First-principles data

1. Ca4InSi3 in Pmm2: DFT-r2SCAN energy of formation -0.57 eV/atom